{"formula": "Fe3Ni3Sb4", "sg": "C2/m, No. 12", "xc": "r2SCAN+rVV10", "density ρ [g cm⁻³]": 8.64, "energy relative to the most stable decomposition products [meV/atom]": 34, "E_coh per atom [eV/atom]": 4.21, "N(E_F) [per eV per atom]": 0.46}
{"formula": "Y2Ir2Ge", "sg": "Immm", "xc": "DFT-r2SCAN", "mean atomic volume [A^3/atom]": 20.0}
{"formula": "Ga2TeS2", "sg": "Cc, No. 9", "xc": "r2SCAN shifted to the HSE06 gap", "calculated absorption onset relative to the band gap [eV]": 0.11, "photon energy at which the direct absorption coefficient reaches 10 μm⁻¹ [eV]": 2.67, "direct absorption coefficient at 589 nm [per μm]": 7.2, "η_max of an ideal 0.5 μm thick solar cell (direct transitions only) [%]": 28.2}
{"formula": "RbNa2BO3", "sg": "Pmmn, No. 59", "case": "hydrogen at an interstitial site (H_i)", "xc": "r2SCAN with HSE06 band edges", "trap level E_t − E_v (+/0) [eV]": 2.90, "trap depth E_c − E_t (+/0) [eV]": 1.95}
{"formula": "Cs4B6Sb11", "sg": "R3, No. 146", "xc": "Boltzmann equation in r2SCAN", "r2SCAN average phonon linewidth-to-frequency ratio at room temperature [%]": 3.1}
{"formula": "Pd7GeSb2", "sg": "I4/mmm, No. 139", "xc": "DFT-r2SCAN", "11 component of the elastic stiffness tensor in Voigt notation [GPa]": 177, "12 component of the elastic stiffness tensor in Voigt notation [GPa]": 128, "13 component of the elastic stiffness tensor in Voigt notation [GPa]": 127, "33 component of the elastic stiffness tensor in Voigt notation [GPa]": 199, "44 component of the elastic stiffness tensor in Voigt notation [GPa]": 69.9, "66 component of the elastic stiffness tensor in Voigt notation [GPa]": 68.4}
{"formula": "SrCaAg2Bi2", "sg": "P3m1", "xc": "DFT-HSE06", "calculated min. direct gap [eV]": 0.13, "calculated band gap including spin-orbit coupling [eV]": 0.00}
{"formula": "Ag2CdGeTe2Se2", "sg": "C2, No. 5", "xc": "r2SCAN+SOC", "remark": "The undoped crystal's own electrons and holes change the coefficient by 10 μV/K or more up to 10¹⁹ per cm³ at 600 K and up to 10²⁰ at 900 K, and the second set's often at heavier doping and lower temperature too. Those values, of which some even have their sign reversed, hang on the gap, and on giving electrons and holes the same relaxation time. r2SCAN usually makes a gap too narrow. HSE06 gives these bands a gap of 0.67 eV", "undoped thermopower at room temperature with ∇T along the direction of best electrical conduction [uV/K]": -336, "undoped thermopower at 600 K with ∇T along the direction of best electrical conduction [uV/K]": -166, "undoped thermopower at 900 K with ∇T along the direction of best electrical conduction [uV/K]": -115, "undoped Seebeck coefficient along the second-best conducting direction at room temperature [uV/K]": -288, "undoped Seebeck coefficient along the second-best conducting direction at 600 K [uV/K]": -159, "undoped Seebeck coefficient along the second-best conducting direction at 900 K [uV/K]": -112}